Task: estimate the DFT (PBE) result for CsCl-type RuTi.
Answer: cell volume V 29.23 Å³ and number of formula units Z 1

Task: estimate the DFT (PBE) result for orthorhombic InLa5N4 (Cmmm, no. 65).
Answer: unit cell volume 434.8 Å³ and number of atoms in the cell 20

Task: estimate the AM05 result for monoclinic WZnO4 (P2/c, no. 13).
Answer: unit cell volume 131.9 Å³, number of atoms in the cell 12 and volume per atom 10.99 Å³

Task: estimate the r2SCAN meta-GGA result for LaGaSbBi (C2221).
Answer: cell volume (Z = 4) 465.2 Å³

Task: estimate the r2SCAN meta-GGA result for tetragonal Ga2Au2Sr (P4/nmm, no. 129).
Answer: unit-cell volume (10 atoms) 213.5 Å³

Q: What does BEEF-vdW give for Hf (Im-3m)?
A: The cell volume is 44.57 Å³, the number of atoms in the cell is 2 and the volume per atom is 22.29 Å³.

Q: What does MACE-MPA-0 (machine-learned potential) give for tetragonal CuCoAl2 (P4/mmm, no. 123)?
A: The volume of the unit cell (4 atoms) is 49.09 Å³.

Task: estimate the PET-OMat-S (machine-learned potential) result for Ag2Ga2SSe3 (C2).
Answer: volume of the conventional unit cell 396.7 Å³ and number of atoms in the cell 16

Task: estimate the r2SCAN+SOC result for hexagonal Au3Cu2Ca (P6/mmm, no. 191).
Answer: cell volume (6 atoms) 109.4 Å³

Q: What does r2SCAN+rVV10 give for tetragonal GaNiLa2 (P4/mmm, no. 123)?
A: The unit cell volume is 96.18 Å³ and the number of atoms in the cell is 4.

Q: What does r2SCAN meta-GGA give for tetragonal ZnNi9Mo2 (P4/mmm, no. 123)?
A: The volume of the unit cell is 136.9 Å³ and the number of atoms in the cell is 12.

Q: What does AM05 give for B2 RuHf?
A: The volume of the conventional unit cell (2 atoms) is 32.84 Å³.

Q: What does DFT (PBEsol) give for rhombohedral ordered Hf0.5Ti0.5C (R-3m, no. 166)?
A: The volume of the unit cell (hexagonal axes) is 133.0 Å³ and the number of atoms in the cell is 12.

Q: What does r2SCAN meta-GGA give for rhombohedral ZnNb2Zr2 (R-3m, no. 166)?
A: The cell volume V (hexagonal axes) is 291.0 Å³ and the number of formula units Z is 3.

Q: What does r2SCAN meta-GGA give for rutile TaO2?
A: The unit cell volume is 70.26 Å³, the number of atoms in the cell is 6 and the volume per atom is 11.71 Å³.

Q: What does DFT (PBEsol) give for orthorhombic TaZrHf6N8 (Fmm2, no. 42)?
A: The unit cell volume is 720.7 Å³, the number of formula units Z is 4 and the volume per atom is 11.26 Å³.